compound & space group & functional & largest longitudinal e [C/m²] & largest longitudinal d [pC/N] & largest shear d [pC/N] & size of hydrostatic d [pC/N] & largest longitudinal g [mV m/N] & largest thickness coupling k2 [%] \\
\hline
Ag$_{2}$SrBaTe$_{2}$F$_{2}$ & P4mm & r2SCAN & 0.10 & 4.5 & 6.3 & 0.3 & 36.2 & 0.1 \\
PtFe$_{2}$Ba$_{3}$O$_{9}$ & P6$_{3}$mc & PBEsol+U & 0.69 & 5.1 & 11.3 & 3.7 & 18.4 & 0.8 \\
Zn3Ga2Se6 & R3 & r2SCAN & 0.11 & 1.6 & 2.6 & 1.9 & 18.7 & 0.2 \\
benitoite-type CaKP$_{3}$O$_{9}$ & - & r2SCAN & 0.09 & 1.7 & 3.5 & 0.0 & 38.0 & 0.2 \\